Computed values

With r2SCAN, we obtain for Lu4Hf3O12 (P-1) a formation energy of -3.85 eV/atom.
With r2SCAN with HSE06 band edges, we obtain for the H$_{i}$ defect in tetragonal SrSnO$_{3}$ (in the growth that favours it most) a formation energy with Fermi level at valence band top (charge +1) of -1.77 eV and a formation energy with Fermi level at valence band top (charge 0) of 1.70 eV.
With PET-OMat-S (machine-learned potential), we obtain for a neutral Ir-on-Sn antisite in Sr5IrSnN2 (P4/mmm) (36-atom cell, from the pure elements) (remark: not the ground state) a formation energy of 2.79 eV.
Calculations on monoclinic Rb$_{2}$B$_{2}$S$_{7}$ (C2/c, monoclinic) with r2SCAN+rVV10 yield a calculated least direct gap of 3.04 eV.
Calculations on rhombohedral Y$_{2}$CSe (R$\bar{3}$m, rhombohedral) (temperature: 600, bands: hse06) with Boltzmann transport with scattering in proportion to the density of states (r2SCAN's bands fitted to HSE06's, with spin-orbit coupling) yield a Seebeck coefficient without doping at 600 K, with scattering in proportion to the density of states of 0.0 μV/K.
Calculations on tetragonal nickel gallium germanide Ni$_{6}$GaGe (P4/mmm, tetragonal) with r2SCAN + spin-orbit coupling yield a magnetic anisotropy energy of 0.0004 meV per magnetic atom and a spin magnetisation of 0.17 T.
Calculations on orthorhombic intermetallic CaRhCu (Imma, orthorhombic) with r2SCAN yield a volume of 16.9 Å³/atom.
With HSE06, we obtain for cubic potassium iron oxide K$_{9}$Fe$_{2}$O$_{7}$ (P2$_{1}$3, cubic) a sizes of the largest moments within atomic spheres (Fe) of 3.78 μB and a sizes of the largest moments within atomic spheres (O) of 0.18 μB.